monoclinic Cr₂La₂C₃ in #12
functional: r2SCAN+SOC
orbital moment per Cr atom for M ∥ [0.58 0 1]: -0.010 μB
Cr orbital moment for magnetization along the b axis: -0.013 μB

monoclinic MoNbCuO₆ in #8
functional: r2SCAN
volume per atom: 12.1 Å3/atom

orthorhombic Mg₂SeO₃F₂ in #62, scandium on the magnesium site (Sc_Mg), in the growth that favours it most
functional: r2SCAN with HSE06 band edges
remark: further charges may be stable
defect formation enthalpy with the Fermi energy at midgap: 1.34 eV

orthorhombic CBrN in #59, at 1.5 GPa
functional: rVV10
theoretical E_gap: 4.28 eV

InSbSiTe₄, ultrathin sheet
functional: LDA
remark: doubtful
electron affinity: 4.58 eV

CaHfIr in P4/nmm, (100) surface, 11.2 Å film
functional: TM
theoretical E_gap: 0.00 eV

α-BiSeO₃Cl
functional: r2SCAN
B/G: 1.32
v_l: 2.95 km/s
sound velocity v_T (shear mode): 1.81 km/s
v_m: 2.00 km/s
Θ_D: 224 K
minimum lattice thermal conductivity κ_min: 0.52 W/(m·K)

monoclinic As₂SeS₂ in #14, arsenic vacancy (V_As), site 4e at 0.29 0.67 0.98, in the growth that favours it most
functional: r2SCAN+rVV10 with HSE06 band edges
formation energy at the VBM for charge state -3: 5.32 eV

tetragonal MgHg₂STe₂ in #119
functional: optPBE-vdW
bulk modulus: 37 GPa

TiGe2 on ZnTe(110)
functional: r2SCAN with HSE06 band edges
remark: this method failed a lab check: a barrier's change between two contacts on one III–V crystal; this method failed a lab check: a barrier's change between two nitrides or other such compounds on Si or Ge
electron Schottky barrier: 1.03 eV
hole Schottky barrier: 0.93 eV

tetragonal Cd₂Au₄Sr in #139
functional: PBEsol+SOC
ħω_p: 4.8 eV
square root of the mean-square Fermi velocity: 0.85 ×10⁶ m/s
N(E_F) for both spins: 0.25 per eV per atom
dimensionless electron–phonon coupling (EPC) strength λ: 0.25
transport electron-phonon coupling constant: 0.25
λ_tr-weighted median phonon energy: 7.4 meV

amorphous La82Hf18 oxide
functional: r2SCAN+rVV10
remark: a learned potential made the glass
harmonic phonon specific heat at 500 K: 0.353 kJ/(kg K)
harmonic phonon specific heat at 600 K: 0.359 kJ/(kg K)